Computed values

| Compound | Symmetry | Case | Method | Remark | Energy of defect formation with the Fermi level at the gap centre [eV] |
|---|---|---|---|---|---|
| AgCuHgSiSe4 | I-4 | Sr on Ag's site, in the growth that favours it most | r²SCAN with HSE06 band edges | further charges may be stable | 1.25 |
| BaAl4S7 | Pmn21 | S-on-Al antisite defect, 4b site (0.25, 0.18, 0.42), under growth conditions most favorable to the defect | r²SCAN with HSE06 band edges | further charges may be stable | 1.41 |
| chalcopyrite CdSnP2 | I-42d | P vacancy, in the growth that favours it most | r²SCAN+rVV10 with HSE06 band edges | - | 1.42 |
| BaGe2As2 | P42mc | S on the As site, at the defect's most favorable μ limit | r²SCAN+rVV10 with HSE06 band edges | - | 1.36 |
| AgMgVO4 | Pnma | Sr on Ag's site, in equilibrium with the phases into which the crystal would decompose | r²SCAN with HSE06 band edges | further charges may be stable | 1.47 |
| pseudocubic Si3P4 | P-43m | vacancy on the P sublattice, at the defect's most favorable μ limit | r²SCAN with HSE06 band edges | - | 2.50 |
| Hf2N2Se | P63/mmc | Hf self-interstitial, at the defect's most favorable μ limit | r²SCAN with HSE06 band edges | further charges may be stable | 4.18 |
| ordered Hf0.5Zr0.5O2 | P21 | Y on the Hf site, at the defect's most favorable μ limit | r²SCAN with HSE06 band edges | - | -0.11 |
| SrCaZnP2 | Cmc21 | Li on the Sr site, at the defect's most favorable μ limit | r²SCAN with HSE06 band edges | - | 0.99 |
| BaSi2-type BaGe2 | - | P on the Ge site, 4c position, (x, y, z) = (0.2, 0.25, 0.46), growth chemical potentials minimizing the defect's E_form | r²SCAN with HSE06 band edges | further charges may be stable | 0.39 |
| K3P6N11 | P4132 | interstitial Cu, equilibrated with the crystal's decomposition phases | r²SCAN with HSE06 band edges | - | 2.21 |
| sinnerite (Cu6As4S9) | - | Mg on the Cu site, Wyckoff 1a (0.85, 0.94, 0.61), at the chemical potential limit that most favors the defect | r²SCAN with HSE06 band edges | further charges may be stable | 0.81 |
| ordered ZnGe0.5Si0.5N2 | I-4 | Ni on the Zn site, Wyckoff 2c, x = 0, y = 0.5, z = 0.25, at equilibrium with the competing phases the host would decompose into | r²SCAN with HSE06 band edges | - | 2.56 |
| Mg2HgS3 | Fdd2 | Pm on the Hg site, at the defect's most favorable μ limit | r²SCAN with HSE06 band edges | further charges may be stable | 0.90 |
| ordered W0.75Mo0.25S2 | P-6m2 | vacancy on the W sublattice, Wyckoff 1a (0, 0, 0), at the chemical potential limit that most favors the defect | r²SCAN+rVV10 with HSE06 band edges | - | 3.82 |
| O1-NiO2 | P-3m1 | Ni self-interstitial, equilibrated with the crystal's decomposition phases | r²SCAN+rVV10 with HSE06 band edges | - | -0.05 |